We ran r²SCAN on ZrNF (zirconium nitride fluoride) (space group P21/c, No. 14) and found that its u_rms(Zr) along a at 298 K is 0.059 Å, its u_rms(Zr) along b at 298 K is 0.059 Å, its rms thermal displacement of Zr atoms parallel to c at 298 K is 0.061 Å, its u_rms(N) along a at 298 K is 0.080 Å, its u_rms(N) along b at 298 K is 0.063 Å and its rms thermal displacement of N atoms parallel to c at 298 K is 0.065 Å.
We ran r2SCAN shifted to the HSE06 gap on KRbSb2O4 (space group C2, No. 5) and found that its direct absorption onset at α = 1 μm⁻¹ is 3.43 eV, its calculated offset of the absorption onset above the band gap is 0.33 eV, its direct absorption onset at α = 10 μm⁻¹ is 4.55 eV, its α at 589 nm (direct transitions only) is 0.00 per μm and its photovoltaic efficiency limit of a 0.5 μm film from direct optical transitions is 1.8 %.
When F-43m InSb(100) on P42/mnm ZnSb2O6(100) is calculated with r2SCAN+rVV10 with HSE06 band edges, the valence band offset ΔEv (positive if lower in ZnSb2O6) is 2.55 eV and the conduction band offset ΔEc (positive if lower in ZnSb2O6) is -0.17 eV.
We ran r2SCAN+U on BaNd2Mn2O7 (space group I4/mmm) and found that its perceptual lightness L* is 36, its CIE 1976 a* coordinate is 12, its b* coordinate in CIELAB colour space is 0.00 and its chroma in the CIE L*a*b* colour space is 12.
We ran r2SCAN+rVV10 on CsAgCeBr6 (space group P-31c) and found that its principal component of the electric field gradient at the bromine site is -9.74 ×10²¹ V/m², its asymmetry parameter of the electric field gradient at Br is 0.14, its abs(CQ) for Br is 72.7 MHz and its highest NQR transition frequency for Br is 36.5 MHz.
We ran r2SCAN+rVV10 on ZnInAlSe4 (space group I-4) and found that its volume per atom is 25.2 Å3/atom.
When an Ag-on-Ba antisite in ScAgBaS3 (space group Pnma, No. 62) is calculated with r2SCAN with HSE06 band edges, the acceptor level (0/1-) above Ev is 0.04 eV and the acceptor level (0/1-) below Ec is 1.85 eV.
When Hf6InGa (space group P4/mmm) is calculated with r²SCAN, the hyperbolic bandwidth is 0.00 eV and the avg. Im ε_inter for λ from 800 to 2500 nm is 49.
When Bi2VZr3Hf3 (space group P-62m, No. 189) is calculated with r²SCAN, the magnitude of the V spin magnetic moment with spin-orbit coupling is 1.15 μ_B.
We ran r²SCAN on In9YCa2 (space group P4/mmm, No. 123) and found that its plasma energy ħω_p is 6.18 eV, its RMS Fermi velocity is 9.14 ×10⁵ m/s, its ρ0 × λ is 12.6 ×10⁻¹⁶ Ω m², its minimum unscreened plasma frequency is 6.01 eV, its largest principal plasma frequency is 6.26 eV and its best-axis ρλ is 12.2 ×10⁻¹⁶ Ω m².
We ran HSE12s+SOC on AuLa (space group P63/mmc, No. 194) (cell parameters taken from LaPt) and found that its density of states N(E) averaged over approximately EF ± 0.2 eV is 0.999 states/eV per atom and its mean Fermi velocity ⟨vF⟩ is 2.529 10⁵ m/s.
When PdF4 (palladium tetrafluoride) (space group Fdd2, No. 43) (+2.4% biaxial (001) strain at constant perpendicular cell length) is calculated with mTASK, the calculated energy gap is 1.57 eV.